Q: What does RPA+ on HSE06's orbitals give for Na migration by the interstitial mechanism in LiTaO3 (rhombohedral, charge +1) (remark: this method missed its lab check)?
A: The activation energy for 3D migration is 2.30 eV.